| Crystal | Symmetry | Theory | Remark | Total spin moment per formula unit [μB] |
|---|---|---|---|---|
| SnSb2Te4 | P6_3mc | r²SCAN+rVV10 | - | 0.00 |
| Mn3Pd2PtNi6 | C2/m | r²SCAN | another spin order may be lower | 16.42 |